formula & space group & method & result \\
\hline
RaWO4 & I41/a, no. 88 & DFT-r2SCAN & V_zz at the Ra nucleus -13.9 ×10²¹ V/m²; η of the EFG at Ra 0.00; V_zz at the W nucleus 8.16 ×10²¹ V/m²; η of the EFG at W 0.00; V_zz at the O nucleus 1.63 ×10²¹ V/m²; η of the EFG at O 0.34 \\
Ca2Pd3Ga4 & Cmce, no. 64 & DFT-r2SCAN & V_zz at the Ca nucleus -1.85 ×10²¹ V/m²; η of the EFG at Ca 0.30; absolute value of eQV_zz/h at the calcium nucleus 1.82 MHz; max. NQR freq. (Ca) 0.387 MHz \\